Computed values

According to SevenNet-l3i5 (machine-learned potential), Rh3Sn4 in R-3m has a unit cell volume (hexagonal axes) of 420.2 Å³ and a number of atoms in the cell of 21.